DFT results

According to r2SCAN, Zr6K2O4N5 (C2/m) has a cell volume V of 495.7 Å³, a number of formula units Z of 2 and a volume per atom of 14.58 Å³.
According to PBEsol, MnRu2As (Fm-3m) has a cell volume V of 211.5 Å³, a number of atoms in the cell of 16 and a volume per atom of 13.22 Å³.
According to PBEsol, Pb2CaTe3 (Immm) has a cell volume V of 395.0 Å³ and a number of atoms in the cell of 12.
According to optB86b-vdW, Heusler GaFeCo2 has a cell volume V (16 atoms) of 182.9 Å³.
At the vdW-DF3-opt2 level, BiAcOS2 (P4/nmm) shows a cell volume V (10 atoms) of 237.9 Å³.
At the r2SCAN level, Zn2LiK3H8 (P-3m1) shows a cell volume V of 200.2 Å³ and a number of formula units Z of 1.
According to rev-vdW-DF2, PbHf4Se8Te2 (P3m1) has a cell volume V of 398.4 Å³ and a number of atoms in the cell of 15.
At the WC level, Ni2PtMo (I4/mmm) shows a cell volume V (8 atoms) of 102.3 Å³.
According to GAM, Ta5Se4 (I4/m) has a cell volume V (18 atoms) of 330.7 Å³.
At the r2SCAN level, Cu4O(SeO3)3 (P-1) shows a cell volume V of 486.5 Å³ and a number of atoms in the cell of 34.
At the r2SCAN level, GaIn5N5As (P3m1) shows a cell volume V (12 atoms) of 199.6 Å³.
At the HSE06 level, Hf2ON2 (Immm) shows a cell volume V of 136.0 Å³ and a number of formula units Z of 2.
According to MACE-MPA-0 (machine-learned potential), Sc2Se3 (Fddd) has a cell volume V (80 atoms) of 1965 Å³ and a volume per atom of 24.56 Å³.
At the r2SCAN+rVV10 level, Ag5AuTe6 (C2/m) shows a cell volume V of 583.2 Å³ and a number of formula units Z of 2.
According to vdW-DF2, WNbS4 (P2/m) has a cell volume V of 125.0 Å³ and a number of atoms in the cell of 6.
At the r2SCAN+rVV10 level, Al2TiS4 (P4122) shows a cell volume V (28 atoms) of 509.6 Å³.
At the r2SCAN+rVV10 level, KHCl2 (P21/m) shows a cell volume V (Z = 2) of 197.7 Å³.
At the MACE-MPA-0+D3(BJ) (machine-learned potential) level, Cu3VSe3S (R3m) shows a cell volume V (hexagonal axes) of 484.1 Å³ and a number of formula units Z of 3.
According to r2SCAN+U, NiNdB5O10 (P2_1/c) has a cell volume V of 620.8 Å³ and a number of atoms in the cell of 68.
At the PET-OMat-S (machine-learned potential) level, Zn2Mg2S3Se (P3m1) shows a cell volume V (8 atoms) of 180.3 Å³.
At the PET-OMat-S (machine-learned potential) level, Cu4C4N4SeS3 (R3m) shows a cell volume V (hexagonal axes) of 870.8 Å³ and a number of atoms in the cell of 48.
At the r2SCAN+rVV10 level, Hf2NiGeTe5 (P-3m1) shows a cell volume V of 496.1 Å³ and a number of formula units Z of 2.
At the r2SCAN+rVV10 level, Ni2TiP2 (P-3m1) shows a cell volume V (5 atoms) of 65.70 Å³ and a volume per atom of 13.14 Å³.
According to r2SCAN+rVV10, YNa3Cl6 (R-3) has a cell volume V (hexagonal axes, 30 atoms) of 776.7 Å³.